First-principles data

According to DFT-r2SCAN, AgBiCr2O8 (P-3m1) has a mean Bader basin volume (Ag) of 18.0 Å³, a mean Bader basin volume (Bi) of 18.2 Å³, a mean Bader basin volume (Cr) of 7.2 Å³ and a mean Bader basin volume (O) of 16.6 Å³.
At the r2SCAN+U level, Li2CrP2O7 (P21) shows a mean Bader basin volume (Li) of 3.3 Å³, a mean Bader basin volume (Cr) of 11.8 Å³, a mean Bader basin volume (P) of 2.8 Å³ and a mean Bader basin volume (O) of 17.1 Å³.
At the DFT-r2SCAN level, Y2Cu4GaGe3 (P-4m2) shows a mean Bader basin volume (Y) of 15.6 Å³, a mean Bader basin volume (Cu) of 14.9 Å³, a mean Bader basin volume (Ga) of 16.5 Å³ and a mean Bader basin volume (Ge) of 19.6 Å³.
According to r2SCAN+rVV10, Sr2BiGaSe5 (Cmc21) has a mean Bader basin volume (Sr) of 19.4 Å³, a mean Bader basin volume (Bi) of 23.4 Å³, a mean Bader basin volume (Ga) of 14.4 Å³ and a mean Bader basin volume (Se) of 33.7 Å³.
At the r2SCAN+rVV10 level, Ga2HfF6 (P-3m1) shows a mean Bader basin volume (Ga) of 24.4 Å³, a mean Bader basin volume (Hf) of 9.8 Å³ and a mean Bader basin volume (F) of 16.4 Å³.
According to DFT-r2SCAN, Zr4N3 (I4/mmm) has a mean Bader basin volume (Zr) of 14.7 Å³ and a mean Bader basin volume (N) of 12.7 Å³.
According to DFT-r2SCAN, CeAl4C4 (I4/m) has a mean Bader basin volume (Ce) of 17.1 Å³, a mean Bader basin volume (Al) of 4.3 Å³ and a mean Bader basin volume (C) of 19.1 Å³.
According to DFT-r2SCAN, Ti2Mn2CoRhGe2 (P-4m2) has a mean Bader basin volume (Ti) of 9.0 Å³, a mean Bader basin volume (Mn) of 12.1 Å³, a mean Bader basin volume (Co) of 13.1 Å³, a mean Bader basin volume (Rh) of 16.8 Å³ and a mean Bader basin volume (Ge) of 14.2 Å³.
According to r2SCAN+rVV10, CdZnTeSe (P3m1) has a mean Bader basin volume (Cd) of 22.6 Å³, a mean Bader basin volume (Zn) of 16.5 Å³, a mean Bader basin volume (Te) of 39.1 Å³ and a mean Bader basin volume (Se) of 34.7 Å³.
At the DFT-r2SCAN level, Sr3Pd2Ag7 (R-3m) shows a mean Bader basin volume (Sr) of 19.9 Å³, a mean Bader basin volume (Pd) of 21.3 Å³ and a mean Bader basin volume (Ag) of 22.9 Å³.
At the DFT-r2SCAN level, LaMg2Zn (F-43m) shows a mean Bader basin volume (La) of 27.3 Å³, a mean Bader basin volume (Mg) of 17.5 Å³ and a mean Bader basin volume (Zn) of 33.3 Å³.
At the r2SCAN+U level, SrFeIrO6 (P312) shows a mean Bader basin volume (Sr) of 17.6 Å³, a mean Bader basin volume (Fe) of 7.0 Å³, a mean Bader basin volume (Ir) of 10.6 Å³ and a mean Bader basin volume (O) of 14.5 Å³.
At the DFT-r2SCAN level, Ag5MgSbO6 (P-31c) shows a mean Bader basin volume (Ag) of 16.9 Å³, a mean Bader basin volume (Mg) of 4.9 Å³, a mean Bader basin volume (Sb) of 9.3 Å³ and a mean Bader basin volume (O) of 12.5 Å³.
According to DFT-r2SCAN, BiInWO6 (P-31c) has a mean Bader basin volume (Bi) of 18.1 Å³, a mean Bader basin volume (In) of 11.6 Å³, a mean Bader basin volume (W) of 8.6 Å³ and a mean Bader basin volume (O) of 14.1 Å³.
According to r2SCAN+rVV10, Sr2BrCl3 (Amm2) has a mean Bader basin volume (Sr) of 19.2 Å³, a mean Bader basin volume (Br) of 46.0 Å³ and a mean Bader basin volume (Cl) of 38.8 Å³.
According to DFT-r2SCAN, Cu3In (I4/mmm) has a mean Bader basin volume (Cu) of 13.0 Å³ and a mean Bader basin volume (In) of 16.1 Å³.
According to DFT-r2SCAN, Zr5TiAl3 (P63/mcm) has a mean Bader basin volume (Zr) of 18.6 Å³, a mean Bader basin volume (Ti) of 16.1 Å³ and a mean Bader basin volume (Al) of 23.8 Å³.
At the DFT-r2SCAN level, SrMg2Cu2 (I4/mmm) shows a mean Bader basin volume (Sr) of 20.4 Å³, a mean Bader basin volume (Mg) of 9.9 Å³ and a mean Bader basin volume (Cu) of 35.0 Å³.
According to DFT-r2SCAN, MgNiPd4Ga2 (P4/mmm) has a mean Bader basin volume (Mg) of 5.1 Å³, a mean Bader basin volume (Ni) of 11.4 Å³, a mean Bader basin volume (Pd) of 17.6 Å³ and a mean Bader basin volume (Ga) of 12.8 Å³.
According to DFT-r2SCAN, Cu3ZnGe (P-1) has a mean Bader basin volume (Cu) of 12.5 Å³, a mean Bader basin volume (Zn) of 12.4 Å³ and a mean Bader basin volume (Ge) of 16.9 Å³.
According to r2SCAN+rVV10, C13H12Cl2O5 (P21) has a mean Bader basin volume (C) of 8.6 Å³, a mean Bader basin volume (H) of 5.3 Å³, a mean Bader basin volume (O) of 15.1 Å³ and a mean Bader basin volume (Cl) of 30.0 Å³.
According to DFT-r2SCAN, U3Al2Si3 (I4cm) has a mean Bader basin volume (U) of 22.2 Å³, a mean Bader basin volume (Al) of 13.3 Å³ and a mean Bader basin volume (Si) of 24.1 Å³.
At the r2SCAN+rVV10 level, Na2CdSnSe2S2 (C2) shows a mean Bader basin volume (Na) of 9.8 Å³, a mean Bader basin volume (Cd) of 18.8 Å³, a mean Bader basin volume (Sn) of 18.5 Å³, a mean Bader basin volume (Se) of 36.3 Å³ and a mean Bader basin volume (S) of 32.7 Å³.
According to DFT-r2SCAN, InHfF6 (Fm-3m) has a mean Bader basin volume (In) of 17.5 Å³, a mean Bader basin volume (Hf) of 9.8 Å³ and a mean Bader basin volume (F) of 17.6 Å³.
At the r2SCAN+rVV10 level, K2YCrSe4 (P2/m) shows a mean Bader basin volume (K) of 21.1 Å³, a mean Bader basin volume (Y) of 14.8 Å³, a mean Bader basin volume (Cr) of 11.8 Å³ and a mean Bader basin volume (Se) of 34.8 Å³.
At the DFT-r2SCAN level, InHfRuO6 (P42nm) shows a mean Bader basin volume (In) of 11.5 Å³, a mean Bader basin volume (Hf) of 10.1 Å³, a mean Bader basin volume (Ru) of 9.8 Å³ and a mean Bader basin volume (O) of 12.9 Å³.
According to DFT-r2SCAN, Ba3LaSb2O9 (P-3m1) has a mean Bader basin volume (Ba) of 23.9 Å³, a mean Bader basin volume (La) of 17.2 Å³, a mean Bader basin volume (Sb) of 10.3 Å³ and a mean Bader basin volume (O) of 14.4 Å³.
According to DFT-r2SCAN, Ca2Pd4As3 (I-4m2) has a mean Bader basin volume (Ca) of 13.9 Å³, a mean Bader basin volume (Pd) of 21.8 Å³ and a mean Bader basin volume (As) of 20.8 Å³.
According to DFT-r2SCAN, Sr2ZnSn3 (Cm) has a mean Bader basin volume (Sr) of 21.7 Å³, a mean Bader basin volume (Zn) of 25.1 Å³ and a mean Bader basin volume (Sn) of 38.2 Å³.
According to DFT-r2SCAN, La2MgAlN (P4/mmm) has a mean Bader basin volume (La) of 24.2 Å³, a mean Bader basin volume (Mg) of 8.4 Å³, a mean Bader basin volume (Al) of 41.6 Å³ and a mean Bader basin volume (N) of 18.0 Å³.
According to DFT-r2SCAN, LaPdAl2 (Cmcm) has a mean Bader basin volume (La) of 24.2 Å³, a mean Bader basin volume (Pd) of 31.7 Å³ and a mean Bader basin volume (Al) of 15.1 Å³.
At the r2SCAN+rVV10 level, PtTe2I (C2/m) shows a mean Bader basin volume (Pt) of 21.4 Å³, a mean Bader basin volume (Te) of 25.9 Å³ and a mean Bader basin volume (I) of 38.1 Å³.